Simulation summary

crystal  space group  functional  remark  result
YScRuSi2  #119  HSE06  -  theoretical band gap E_g 0.00 eV
LiTeO3F  #12  SevenNet-l3i5+D3(BJ) (machine-learned potential)  doubtful: it relaxed to a cell whose proportions differ from the given one's by over 8%  bulk modulus K 33 GPa
CrRu2Pt3  #38  r²SCAN  -  E_form 0.00 eV atom⁻¹
Sr2La2MgMnO8  #123  r²SCAN+U shifted to the HSE06 gap  -  theoretical energy difference ΔE (absorption onset minus band gap) 0.77 eV; direct optical absorption onset E_onset at 10 μm⁻¹ 3.10 eV; coefficient of direct absorption for 589 nm light 0.049 per μm; ideal PCE at 0.5 μm absorber thickness (direct transitions only) 10.2 %